First-principles data

At the r2SCAN+rVV10 level, BGGSe (P1) shows a unit cell volume of 265.3 Å³, a number of formula units Z of 1 and a volume per atom of 26.53 Å³.

According to PBEsol, Co3Sc2F15 (C2/m) has a unit cell volume (80 atoms) of 1202 Å³.

According to rigid-ion Morse (force field), BaSr2Ti3O9 (P-3m1) has a unit cell volume (15 atoms) of 184.9 Å³ and a volume per atom of 12.33 Å³.

According to r2SCAN+SOC, TiMo2Al2 (P4/mbm) has a unit cell volume of 154.6 Å³ and a number of atoms in the cell of 10.